Calculated properties

C2H20CuLi2N6O22P6 (space group P-1)
functional: r²SCAN+rVV10
elastic stiffness constant C45: -0.9 GPa
elastic stiffness constant C46: 6.6 GPa
elastic stiffness constant C56: 5.4 GPa

orthorhombic B6GeIr6Sn2 (space group Fmmm)
functional: DFT (r2SCAN)
ΔHf: -0.1 eV per atom

monoclinic Sc2Si4Zr3 (space group P21/c)
functional: DFT (r2SCAN)
L*: 73
color coordinate a*: 1
CIE b*: 2
CIELAB chroma C*: 2

NaRhZrO4 (space group Imma), Na on Rh's site, in the growth that favours it most
functional: r²SCAN with HSE06 band edges
remark: further charges may be stable
defect formation energy of the -1 charge state for EF at the valence band edge: 1.42 eV
defect formation energy of the -2 charge state for EF at the valence band edge: 2.30 eV